Calculated properties

AuF$_3$ (P2$_1$2$_1$2$_1$) | r2SCAN+rVV10 | cell volume V: 229.4 Å³ | number of formula units Z: 4
Pb$_2$AlTaO$_6$ (Fm$\bar{3}$m) | WC | cell volume V: 481.3 Å³ | number of atoms in the cell: 40
In$_5$SbAs$_4$ (I4/mmm) | PET-OMat-S (machine-learned potential) | cell volume V: 497.3 Å³ | number of formula units Z: 2
La$_2$ZnNiO$_6$ (R$\bar{3}$) | r²SCAN | cell volume V (hexagonal axes): 345.0 Å³ | number of atoms in the cell: 30
SiC (R-3m) | r²SCAN | cell volume V (hexagonal axes): 131.4 Å³ | number of atoms in the cell: 12
MoNi$_3$ (Pmmm) | rSCAN | cell volume V: 46.55 Å³ | number of formula units Z: 1
Ge2SiO6 (C2/m) | r2SCAN+rVV10 | cell volume V (Z = 2): 164.2 Å³
Mg$_8$S$_6$TeSe (Pm) | PBE+D3 | cell volume V: 392.3 Å³ | number of atoms in the cell: 16
Ca$_6$PAs$_3$ (R$\bar{3}$m) | DFT-LDA | cell volume V (hexagonal axes): 904.5 Å³ | number of atoms in the cell: 30 | volume per atom: 30.15 Å³
NaLi$_2$YSb$_2$ (P$\bar{3}$m1) | HSE | cell volume V (6 atoms): 136.0 Å³ | volume per atom: 22.67 Å³
RuTaO$_4$ (Cmmm) | DFT-LDA | cell volume V (12 atoms): 130.4 Å³
fcc Th | PET-OMat-S (machine-learned potential) | cell volume V: 127.1 Å³ | number of atoms in the cell: 4
ZnSc$_2$Zr (P4/mmm) | GGA-PBEsol | cell volume V: 81.35 Å³ | number of formula units Z: 1 | volume per atom: 20.34 Å³
olivine-type CaYGaO4 (Pnma) | r²SCAN | cell volume V: 394.0 Å³ | number of atoms in the cell: 28 | volume per atom: 14.07 Å³
CuCo$_2$Fe$_3$(PO$_4$)$_6$ (P1) | r2SCAN+U | cell volume V: 423.0 Å³ | number of atoms in the cell: 36
Mg$_4$Zn$_4$Sn$_7$As$_{16}$ (P$\bar{4}$) | r2SCAN+rVV10 | cell volume V: 799.8 Å³ | number of formula units Z: 1
La$_4$Sn$_2$O (I4/mmm) | GGA-PBEsol | cell volume V (14 atoms): 399.9 Å³ | volume per atom: 28.57 Å³
ScAgSe$_2$ (P$\bar{3}$m1) | DFT-LDA | cell volume V (Z = 1): 80.14 Å³ | volume per atom: 20.03 Å³
Cs$_2$NaFeCl$_6$ double perovskite | B1WC | cell volume V (40 atoms): 1080 Å³
rock-salt BN | GFN1-xTB (tight binding) | cell volume V (8 atoms): 43.71 Å³ | volume per atom: 5.463 Å³
CsKCd$_2$Cl$_4$Br$_2$ (I4/mmm) | PET-OMat-S (machine-learned potential) | cell volume V (20 atoms): 629.2 Å³
SnTe2 (Fd-3m) | r²SCAN | cell volume V (48 atoms): 1616 Å³ | volume per atom: 33.66 Å³
DyAgHg (P6$_3$/mmc) | r²SCAN | cell volume V: 134.0 Å³ | number of atoms in the cell: 6
AgGaGeSe$_4$ (I$\bar{4}$) | r2SCAN+rVV10 | cell volume V (Z = 2): 347.5 Å³
TaMoN$_2$ (P4/mmm) | GGA-PBE | cell volume V: 41.62 Å³ | number of formula units Z: 1
In$_2$GaN$_3$ (P3m1) | GGA-PBEsol | cell volume V (Z = 2): 169.2 Å³ | volume per atom: 14.10 Å³
SnGeS$_2$ (P4/mmm) | rSCAN | cell volume V: 88.42 Å³ | number of atoms in the cell: 4
SrAl$_2$O$_4$ (P2$_1$/m) | PBE0 | cell volume V (14 atoms): 154.7 Å³
Rb2NpF6 (Cmcm) | r²SCAN | cell volume V (Z = 4): 628.2 Å³
MgCd$_2$HgS$_4$ (I$\bar{4}$2m) | vdW-DF3-opt2 | cell volume V (16 atoms): 396.0 Å³
Zr2Co2Cu (Immm) | PET-OMat-S (machine-learned potential) | cell volume V: 154.4 Å³ | number of formula units Z: 2
tetragonal HfO$_2$ | GGA-PBE | cell volume V (Z = 2): 66.93 Å³